Within r²SCAN+rVV10, monoclinic ordered AgAlTe<sub>0.5</sub>Se<sub>1.5</sub> in C2, no. 5 (temp. 300 K) is found to have an a-axis lattice thermal conductivity of a single 100 nm grain of 0.57 W m-1 K-1, a single-grain lattice thermal conductivity κ<sub>l</sub> (b axis, 100 nm grain) of 0.60 W m-1 K-1 and a lattice thermal conductivity κ<sub>L</sub> of an individual 100 nm crystallite along the c axis of 0.64 W m-1 K-1. rhombohedral GaNaO<sub>2</sub> in R-3m, no. 166 (temp. 600 K) was studied in r²SCAN, where its a-axis lattice thermal conductivity of a single 100 nm grain equals 5.9 W m-1 K-1, its single-grain lattice thermal conductivity κ<sub>l</sub> (b axis, 100 nm grain) equals 5.9 W m-1 K-1 and its lattice thermal conductivity κ<sub>L</sub> of an individual 100 nm crystallite along the c axis equals 2.7 W m-1 K-1. trigonal IrPtZnO<sub>6</sub> in P-31c, no. 163 (temp. 600 K) was studied in r²SCAN, where its a-axis lattice thermal conductivity of a single 100 nm grain equals 3.0 W m-1 K-1, its single-grain lattice thermal conductivity κ<sub>l</sub> (b axis, 100 nm grain) equals 3.0 W m-1 K-1 and its lattice thermal conductivity κ<sub>L</sub> of an individual 100 nm crystallite along the c axis equals 1.6 W m-1 K-1. Within r²SCAN+rVV10, monoclinic ScSbSe<sub>3</sub> in P2<sub>1</sub>/m, no. 11 (temp. 600 K) is found to have an a-axis lattice thermal conductivity of a single 100 nm grain of 1.5 W m-1 K-1, a single-grain lattice thermal conductivity κ<sub>l</sub> (b axis, 100 nm grain) of 2.4 W m-1 K-1 and a lattice thermal conductivity κ<sub>L</sub> of an individual 100 nm crystallite along the c axis of 0.34 W m-1 K-1. rhombohedral TiZnF<sub>6</sub> in R-3, no. 148 (temp. 300 K) was studied in r²SCAN, where its a-axis lattice thermal conductivity of a single 100 nm grain equals 2.8 W m-1 K-1, its single-grain lattice thermal conductivity κ<sub>l</sub> (b axis, 100 nm grain) equals 2.8 W m-1 K-1 and its lattice thermal conductivity κ<sub>L</sub> of an individual 100 nm crystallite along the c axis equals 3.6 W m-1 K-1. monoclinic ZrS<sub>2</sub> in P2<sub>1</sub>/m, no. 11 (temp. 300 K) was studied in r²SCAN, where its a-axis lattice thermal conductivity of a single 100 nm grain equals 3.9 W m-1 K-1, its single-grain lattice thermal conductivity κ<sub>l</sub> (b axis, 100 nm grain) equals 6.6 W m-1 K-1 and its lattice thermal conductivity κ<sub>L</sub> of an individual 100 nm crystallite along the c axis equals 6.9 W m-1 K-1. Within r²SCAN, monoclinic Zr<sub>2</sub>La<sub>2</sub>O<sub>7</sub> in C2/m, no. 12 (temp. 300 K) is found to have an a-axis lattice thermal conductivity of a single 100 nm grain of 3.9 W m-1 K-1, a single-grain lattice thermal conductivity κ<sub>l</sub> (b axis, 100 nm grain) of 3.1 W m-1 K-1 and a lattice thermal conductivity κ<sub>L</sub> of an individual 100 nm crystallite along the c axis of 3.4 W m-1 K-1. Within r²SCAN+rVV10, FeOCl-type TiNI (temp. 600 K) is found to have an a-axis lattice thermal conductivity of a single 100 nm grain of 4.8 W m-1 K-1, a single-grain lattice thermal conductivity κ<sub>l</sub> (b axis, 100 nm grain) of 5.5 W m-1 K-1 and a lattice thermal conductivity κ<sub>L</sub> of an individual 100 nm crystallite along the c axis of 0.38 W m-1 K-1. La6MnSn2S14 in P3 (at 600 K) was studied in r²SCAN, where its a-axis lattice thermal conductivity of a single 100 nm grain equals 0.66 W m-1 K-1, its single-grain lattice thermal conductivity κ<sub>l</sub> (b axis, 100 nm grain) equals 0.66 W m-1 K-1 and its lattice thermal conductivity κ<sub>L</sub> of an individual 100 nm crystallite along the c axis equals 0.71 W m-1 K-1. Within r²SCAN+rVV10, monoclinic SnBa<sub>3</sub>P<sub>3</sub> in P2<sub>1</sub>/c, no. 14 (temp. 600 K) is found to have an a-axis lattice thermal conductivity of a single 100 nm grain of 0.40 W m-1 K-1, a single-grain lattice thermal conductivity κ<sub>l</sub> (b axis, 100 nm grain) of 0.39 W m-1 K-1 and a lattice thermal conductivity κ<sub>L</sub> of an individual 100 nm crystallite along the c axis of 0.48 W m-1 K-1. trigonal PtFeSbO<sub>6</sub> in P-31c, no. 163 (temp. 600 K) was studied in r²SCAN+U, where its a-axis lattice thermal conductivity of a single 100 nm grain equals 5.3 W m-1 K-1, its single-grain lattice thermal conductivity κ<sub>l</sub> (b axis, 100 nm grain) equals 5.3 W m-1 K-1 and its lattice thermal conductivity κ<sub>L</sub> of an individual 100 nm crystallite along the c axis equals 4.0 W m-1 K-1. Ga2AlN3 in Imm2 (at 600 K) was studied in r²SCAN, where its a-axis lattice thermal conductivity of a single 100 nm grain equals 32 W m-1 K-1, its single-grain lattice thermal conductivity κ<sub>l</sub> (b axis, 100 nm grain) equals 18 W m-1 K-1 and its lattice thermal conductivity κ<sub>L</sub> of an individual 100 nm crystallite along the c axis equals 20 W m-1 K-1.